Calculated properties

a-Ga24Sb18Se33Te25 by r²SCAN+rVV10 (remark: a learned potential made the glass) -> phonon heat capacity C_v(100 K) in the harmonic approximation 0.192 J g⁻¹ K⁻¹, phonon heat capacity C_v(150 K) in the harmonic approximation 0.223 J g⁻¹ K⁻¹, phonon heat capacity C_v(200 K) in the harmonic approximation 0.237 J g⁻¹ K⁻¹, phonon heat capacity C_v(250 K) in the harmonic approximation 0.244 J g⁻¹ K⁻¹, phonon heat capacity C_v(300 K) in the harmonic approximation 0.248 J g⁻¹ K⁻¹, phonon heat capacity C_v(400 K) in the harmonic approximation 0.252 J g⁻¹ K⁻¹
a-Sb53Se47 by r²SCAN+rVV10 (remark: a learned potential made the glass) -> phonon heat capacity C_v(100 K) in the harmonic approximation 0.194 J g⁻¹ K⁻¹, phonon heat capacity C_v(150 K) in the harmonic approximation 0.219 J g⁻¹ K⁻¹, phonon heat capacity C_v(200 K) in the harmonic approximation 0.230 J g⁻¹ K⁻¹, phonon heat capacity C_v(250 K) in the harmonic approximation 0.235 J g⁻¹ K⁻¹, phonon heat capacity C_v(300 K) in the harmonic approximation 0.238 J g⁻¹ K⁻¹, phonon heat capacity C_v(400 K) in the harmonic approximation 0.241 J g⁻¹ K⁻¹
Fe66Nb20B14 metallic glass by DFT (r2SCAN) (remark: a learned potential made the glass) -> phonon heat capacity C_v(500 K) in the harmonic approximation 0.418 J g⁻¹ K⁻¹, phonon heat capacity C_v(600 K) in the harmonic approximation 0.423 J g⁻¹ K⁻¹
amorphous Hf50Mg28Zr22 oxide by r²SCAN+rVV10 (remark: a learned potential made the glass) -> phonon heat capacity C_v(100 K) in the harmonic approximation 0.139 J g⁻¹ K⁻¹, phonon heat capacity C_v(150 K) in the harmonic approximation 0.216 J g⁻¹ K⁻¹, phonon heat capacity C_v(200 K) in the harmonic approximation 0.278 J g⁻¹ K⁻¹, phonon heat capacity C_v(250 K) in the harmonic approximation 0.323 J g⁻¹ K⁻¹, phonon heat capacity C_v(300 K) in the harmonic approximation 0.357 J g⁻¹ K⁻¹, phonon heat capacity C_v(400 K) in the harmonic approximation 0.398 J g⁻¹ K⁻¹
a-Si0.76B0.24O0.545N0.89 by r²SCAN+rVV10 (remark: a learned potential made the glass) -> phonon heat capacity C_v(100 K) in the harmonic approximation 0.195 J g⁻¹ K⁻¹, phonon heat capacity C_v(150 K) in the harmonic approximation 0.349 J g⁻¹ K⁻¹, phonon heat capacity C_v(200 K) in the harmonic approximation 0.491 J g⁻¹ K⁻¹, phonon heat capacity C_v(250 K) in the harmonic approximation 0.617 J g⁻¹ K⁻¹, phonon heat capacity C_v(300 K) in the harmonic approximation 0.726 J g⁻¹ K⁻¹, phonon heat capacity C_v(400 K) in the harmonic approximation 0.894 J g⁻¹ K⁻¹
a-Ge23Se48Te29 by r²SCAN+rVV10 (remark: a learned potential made the glass) -> phonon heat capacity C_v(100 K) in the harmonic approximation 0.196 J g⁻¹ K⁻¹, phonon heat capacity C_v(150 K) in the harmonic approximation 0.229 J g⁻¹ K⁻¹, phonon heat capacity C_v(200 K) in the harmonic approximation 0.246 J g⁻¹ K⁻¹, phonon heat capacity C_v(250 K) in the harmonic approximation 0.254 J g⁻¹ K⁻¹, phonon heat capacity C_v(300 K) in the harmonic approximation 0.260 J g⁻¹ K⁻¹, phonon heat capacity C_v(400 K) in the harmonic approximation 0.265 J g⁻¹ K⁻¹
amorphous 80Al2O3·20Y2O3 by r²SCAN+rVV10 (remark: a learned potential made the glass) -> phonon heat capacity C_v(500 K) in the harmonic approximation 0.833 J g⁻¹ K⁻¹, phonon heat capacity C_v(600 K) in the harmonic approximation 0.873 J g⁻¹ K⁻¹
Fe78Co12P10 metallic glass by DFT (r2SCAN) (remark: a learned potential made the glass; some cells are partly ordered) -> phonon heat capacity C_v(100 K) in the harmonic approximation 0.245 J g⁻¹ K⁻¹, phonon heat capacity C_v(150 K) in the harmonic approximation 0.335 J g⁻¹ K⁻¹, phonon heat capacity C_v(200 K) in the harmonic approximation 0.382 J g⁻¹ K⁻¹, phonon heat capacity C_v(250 K) in the harmonic approximation 0.408 J g⁻¹ K⁻¹, phonon heat capacity C_v(300 K) in the harmonic approximation 0.424 J g⁻¹ K⁻¹, phonon heat capacity C_v(400 K) in the harmonic approximation 0.441 J g⁻¹ K⁻¹
a-In50Sb16.67Te33.33 by r²SCAN+rVV10 (remark: a learned potential made the glass) -> phonon heat capacity C_v(500 K) in the harmonic approximation 0.206 J g⁻¹ K⁻¹, phonon heat capacity C_v(600 K) in the harmonic approximation 0.206 J g⁻¹ K⁻¹
amorphous B54N46 at 2.151 g/cm³ by r²SCAN+rVV10 (remark: a learned potential made the glass) -> phonon heat capacity C_v(500 K) in the harmonic approximation 1.36 J g⁻¹ K⁻¹, phonon heat capacity C_v(600 K) in the harmonic approximation 1.51 J g⁻¹ K⁻¹
a-Sb16Te76Se8 by r²SCAN+rVV10 (remark: a learned potential made the glass) -> phonon heat capacity C_v(500 K) in the harmonic approximation 0.201 J g⁻¹ K⁻¹, phonon heat capacity C_v(600 K) in the harmonic approximation 0.202 J g⁻¹ K⁻¹
amorphous Co75B20W5 by DFT (r2SCAN) (remark: a learned potential made the glass) -> phonon heat capacity C_v(100 K) in the harmonic approximation 0.200 J g⁻¹ K⁻¹, phonon heat capacity C_v(150 K) in the harmonic approximation 0.282 J g⁻¹ K⁻¹, phonon heat capacity C_v(200 K) in the harmonic approximation 0.333 J g⁻¹ K⁻¹, phonon heat capacity C_v(250 K) in the harmonic approximation 0.364 J g⁻¹ K⁻¹, phonon heat capacity C_v(300 K) in the harmonic approximation 0.385 J g⁻¹ K⁻¹, phonon heat capacity C_v(400 K) in the harmonic approximation 0.410 J g⁻¹ K⁻¹
amorphous 73.4ZrO2-26.6Al2O3 (mol%) by r²SCAN+rVV10 (remark: a learned potential made the glass) -> phonon heat capacity C_v(100 K) in the harmonic approximation 0.186 J g⁻¹ K⁻¹, phonon heat capacity C_v(150 K) in the harmonic approximation 0.306 J g⁻¹ K⁻¹, phonon heat capacity C_v(200 K) in the harmonic approximation 0.404 J g⁻¹ K⁻¹, phonon heat capacity C_v(250 K) in the harmonic approximation 0.479 J g⁻¹ K⁻¹, phonon heat capacity C_v(300 K) in the harmonic approximation 0.536 J g⁻¹ K⁻¹, phonon heat capacity C_v(400 K) in the harmonic approximation 0.610 J g⁻¹ K⁻¹
amorphous Al59Ti29Zr12 oxide by r²SCAN+rVV10 (remark: a learned potential made the glass) -> phonon heat capacity C_v(100 K) in the harmonic approximation 0.211 J g⁻¹ K⁻¹, phonon heat capacity C_v(150 K) in the harmonic approximation 0.363 J g⁻¹ K⁻¹, phonon heat capacity C_v(200 K) in the harmonic approximation 0.493 J g⁻¹ K⁻¹, phonon heat capacity C_v(250 K) in the harmonic approximation 0.596 J g⁻¹ K⁻¹, phonon heat capacity C_v(300 K) in the harmonic approximation 0.676 J g⁻¹ K⁻¹, phonon heat capacity C_v(400 K) in the harmonic approximation 0.782 J g⁻¹ K⁻¹
a-Sn15Ge14Te71 by r²SCAN+rVV10 (remark: a learned potential made the glass) -> phonon heat capacity C_v(100 K) in the harmonic approximation 0.175 J g⁻¹ K⁻¹, phonon heat capacity C_v(150 K) in the harmonic approximation 0.193 J g⁻¹ K⁻¹, phonon heat capacity C_v(200 K) in the harmonic approximation 0.200 J g⁻¹ K⁻¹, phonon heat capacity C_v(250 K) in the harmonic approximation 0.203 J g⁻¹ K⁻¹, phonon heat capacity C_v(300 K) in the harmonic approximation 0.205 J g⁻¹ K⁻¹, phonon heat capacity C_v(400 K) in the harmonic approximation 0.207 J g⁻¹ K⁻¹
amorphous 13La2O3–24B2O3–10SiO2–53MgO (mol%) by r²SCAN+rVV10 (remark: a learned potential made the glass) -> phonon heat capacity C_v(100 K) in the harmonic approximation 0.238 J g⁻¹ K⁻¹, phonon heat capacity C_v(150 K) in the harmonic approximation 0.365 J g⁻¹ K⁻¹, phonon heat capacity C_v(200 K) in the harmonic approximation 0.465 J g⁻¹ K⁻¹, phonon heat capacity C_v(250 K) in the harmonic approximation 0.544 J g⁻¹ K⁻¹, phonon heat capacity C_v(300 K) in the harmonic approximation 0.607 J g⁻¹ K⁻¹, phonon heat capacity C_v(400 K) in the harmonic approximation 0.696 J g⁻¹ K⁻¹
amorphous 52.1ZrO2-43.8TiO2-4.2La2O3 (mol%) by r²SCAN+rVV10 (remark: a learned potential made the glass) -> phonon heat capacity C_v(500 K) in the harmonic approximation 0.607 J g⁻¹ K⁻¹, phonon heat capacity C_v(600 K) in the harmonic approximation 0.628 J g⁻¹ K⁻¹
amorphous La67Hf25Ta8 oxide by r²SCAN+rVV10 (remark: a learned potential made the glass) -> phonon heat capacity C_v(100 K) in the harmonic approximation 0.151 J g⁻¹ K⁻¹, phonon heat capacity C_v(150 K) in the harmonic approximation 0.213 J g⁻¹ K⁻¹, phonon heat capacity C_v(200 K) in the harmonic approximation 0.257 J g⁻¹ K⁻¹, phonon heat capacity C_v(250 K) in the harmonic approximation 0.287 J g⁻¹ K⁻¹, phonon heat capacity C_v(300 K) in the harmonic approximation 0.308 J g⁻¹ K⁻¹, phonon heat capacity C_v(400 K) in the harmonic approximation 0.334 J g⁻¹ K⁻¹
amorphous 88.3SnO2·7.3Ga2O3·4.5In2O3 by r²SCAN+rVV10 (remark: a learned potential made the glass) -> phonon heat capacity C_v(100 K) in the harmonic approximation 0.157 J g⁻¹ K⁻¹, phonon heat capacity C_v(150 K) in the harmonic approximation 0.237 J g⁻¹ K⁻¹, phonon heat capacity C_v(200 K) in the harmonic approximation 0.299 J g⁻¹ K⁻¹, phonon heat capacity C_v(250 K) in the harmonic approximation 0.347 J g⁻¹ K⁻¹, phonon heat capacity C_v(300 K) in the harmonic approximation 0.382 J g⁻¹ K⁻¹, phonon heat capacity C_v(400 K) in the harmonic approximation 0.426 J g⁻¹ K⁻¹
amorphous 90.5Ta2O5-9.5GeO2 (mol%) by r²SCAN+rVV10 (remark: a learned potential made the glass) -> phonon heat capacity C_v(100 K) in the harmonic approximation 0.130 J g⁻¹ K⁻¹, phonon heat capacity C_v(150 K) in the harmonic approximation 0.190 J g⁻¹ K⁻¹, phonon heat capacity C_v(200 K) in the harmonic approximation 0.235 J g⁻¹ K⁻¹, phonon heat capacity C_v(250 K) in the harmonic approximation 0.270 J g⁻¹ K⁻¹, phonon heat capacity C_v(300 K) in the harmonic approximation 0.296 J g⁻¹ K⁻¹, phonon heat capacity C_v(400 K) in the harmonic approximation 0.332 J g⁻¹ K⁻¹
a-Hf0.74Si0.19Al0.07O0.824N0.761 by r²SCAN+rVV10 (remark: a learned potential made the glass) -> phonon heat capacity C_v(100 K) in the harmonic approximation 0.115 J g⁻¹ K⁻¹, phonon heat capacity C_v(150 K) in the harmonic approximation 0.171 J g⁻¹ K⁻¹, phonon heat capacity C_v(200 K) in the harmonic approximation 0.217 J g⁻¹ K⁻¹, phonon heat capacity C_v(250 K) in the harmonic approximation 0.253 J g⁻¹ K⁻¹, phonon heat capacity C_v(300 K) in the harmonic approximation 0.281 J g⁻¹ K⁻¹, phonon heat capacity C_v(400 K) in the harmonic approximation 0.319 J g⁻¹ K⁻¹
a-As38Ge32Te30 by r²SCAN+rVV10 (remark: a learned potential made the glass) -> phonon heat capacity C_v(100 K) in the harmonic approximation 0.198 J g⁻¹ K⁻¹, phonon heat capacity C_v(150 K) in the harmonic approximation 0.234 J g⁻¹ K⁻¹, phonon heat capacity C_v(200 K) in the harmonic approximation 0.251 J g⁻¹ K⁻¹, phonon heat capacity C_v(250 K) in the harmonic approximation 0.260 J g⁻¹ K⁻¹, phonon heat capacity C_v(300 K) in the harmonic approximation 0.265 J g⁻¹ K⁻¹, phonon heat capacity C_v(400 K) in the harmonic approximation 0.270 J g⁻¹ K⁻¹
amorphous 56.8HfO2-23.5Al2O3-19.8SiO2 (mol%) by r²SCAN+rVV10 (remark: a learned potential made the glass) -> phonon heat capacity C_v(100 K) in the harmonic approximation 0.141 J g⁻¹ K⁻¹, phonon heat capacity C_v(150 K) in the harmonic approximation 0.221 J g⁻¹ K⁻¹, phonon heat capacity C_v(200 K) in the harmonic approximation 0.288 J g⁻¹ K⁻¹, phonon heat capacity C_v(250 K) in the harmonic approximation 0.342 J g⁻¹ K⁻¹, phonon heat capacity C_v(300 K) in the harmonic approximation 0.384 J g⁻¹ K⁻¹, phonon heat capacity C_v(400 K) in the harmonic approximation 0.441 J g⁻¹ K⁻¹
Fe65Zr15B11C9 metallic glass by DFT (r2SCAN) (remark: a learned potential made the glass) -> phonon heat capacity C_v(500 K) in the harmonic approximation 0.454 J g⁻¹ K⁻¹, phonon heat capacity C_v(600 K) in the harmonic approximation 0.462 J g⁻¹ K⁻¹
amorphous 85HfO2·15ZrO2 by r²SCAN+rVV10 (remark: a learned potential made the glass) -> phonon heat capacity C_v(500 K) in the harmonic approximation 0.339 J g⁻¹ K⁻¹, phonon heat capacity C_v(600 K) in the harmonic approximation 0.350 J g⁻¹ K⁻¹
Fe89Ta11 metallic glass by DFT (r2SCAN) (remark: a learned potential made the glass; some cells are partly ordered) -> phonon heat capacity C_v(500 K) in the harmonic approximation 0.345 J g⁻¹ K⁻¹, phonon heat capacity C_v(600 K) in the harmonic approximation 0.348 J g⁻¹ K⁻¹
amorphous Ge50Si11Sn9S30 by r²SCAN+rVV10 (remark: a learned potential made the glass) -> phonon heat capacity C_v(100 K) in the harmonic approximation 0.236 J g⁻¹ K⁻¹, phonon heat capacity C_v(150 K) in the harmonic approximation 0.303 J g⁻¹ K⁻¹, phonon heat capacity C_v(200 K) in the harmonic approximation 0.341 J g⁻¹ K⁻¹, phonon heat capacity C_v(250 K) in the harmonic approximation 0.364 J g⁻¹ K⁻¹, phonon heat capacity C_v(300 K) in the harmonic approximation 0.378 J g⁻¹ K⁻¹, phonon heat capacity C_v(400 K) in the harmonic approximation 0.394 J g⁻¹ K⁻¹
a-Si65N25H10 (mass density 2.596 g cm⁻³) by r²SCAN+rVV10 (remark: a learned potential made the glass) -> phonon heat capacity C_v(100 K) in the harmonic approximation 0.243 J g⁻¹ K⁻¹, phonon heat capacity C_v(150 K) in the harmonic approximation 0.406 J g⁻¹ K⁻¹, phonon heat capacity C_v(200 K) in the harmonic approximation 0.543 J g⁻¹ K⁻¹, phonon heat capacity C_v(250 K) in the harmonic approximation 0.652 J g⁻¹ K⁻¹, phonon heat capacity C_v(300 K) in the harmonic approximation 0.737 J g⁻¹ K⁻¹, phonon heat capacity C_v(400 K) in the harmonic approximation 0.855 J g⁻¹ K⁻¹
amorphous Ge30In29Sn29Zn12 oxide by r²SCAN+rVV10 (remark: a learned potential made the glass) -> phonon heat capacity C_v(100 K) in the harmonic approximation 0.179 J g⁻¹ K⁻¹, phonon heat capacity C_v(150 K) in the harmonic approximation 0.261 J g⁻¹ K⁻¹, phonon heat capacity C_v(200 K) in the harmonic approximation 0.325 J g⁻¹ K⁻¹, phonon heat capacity C_v(250 K) in the harmonic approximation 0.373 J g⁻¹ K⁻¹, phonon heat capacity C_v(300 K) in the harmonic approximation 0.409 J g⁻¹ K⁻¹, phonon heat capacity C_v(400 K) in the harmonic approximation 0.456 J g⁻¹ K⁻¹
a-Ge49In19Te32 by r²SCAN+rVV10 (remark: a learned potential made the glass) -> phonon heat capacity C_v(100 K) in the harmonic approximation 0.190 J g⁻¹ K⁻¹, phonon heat capacity C_v(150 K) in the harmonic approximation 0.219 J g⁻¹ K⁻¹, phonon heat capacity C_v(200 K) in the harmonic approximation 0.233 J g⁻¹ K⁻¹, phonon heat capacity C_v(250 K) in the harmonic approximation 0.240 J g⁻¹ K⁻¹, phonon heat capacity C_v(300 K) in the harmonic approximation 0.244 J g⁻¹ K⁻¹, phonon heat capacity C_v(400 K) in the harmonic approximation 0.248 J g⁻¹ K⁻¹
amorphous Ge32S38Te18Se12 by r²SCAN+rVV10 (remark: a learned potential made the glass) -> phonon heat capacity C_v(100 K) in the harmonic approximation 0.221 J g⁻¹ K⁻¹, phonon heat capacity C_v(150 K) in the harmonic approximation 0.275 J g⁻¹ K⁻¹, phonon heat capacity C_v(200 K) in the harmonic approximation 0.306 J g⁻¹ K⁻¹, phonon heat capacity C_v(250 K) in the harmonic approximation 0.325 J g⁻¹ K⁻¹, phonon heat capacity C_v(300 K) in the harmonic approximation 0.337 J g⁻¹ K⁻¹, phonon heat capacity C_v(400 K) in the harmonic approximation 0.349 J g⁻¹ K⁻¹
a-As40Se10S50 by r²SCAN+rVV10 (remark: a learned potential made the glass) -> phonon heat capacity C_v(100 K) in the harmonic approximation 0.270 J g⁻¹ K⁻¹, phonon heat capacity C_v(150 K) in the harmonic approximation 0.341 J g⁻¹ K⁻¹, phonon heat capacity C_v(200 K) in the harmonic approximation 0.383 J g⁻¹ K⁻¹, phonon heat capacity C_v(250 K) in the harmonic approximation 0.407 J g⁻¹ K⁻¹, phonon heat capacity C_v(300 K) in the harmonic approximation 0.423 J g⁻¹ K⁻¹, phonon heat capacity C_v(400 K) in the harmonic approximation 0.439 J g⁻¹ K⁻¹